crystal; symmetry; method; mean distance from Al to its 4 nearest neighbours [Å]
BaAl2O4; C2; DFT (PBEsol); 1.755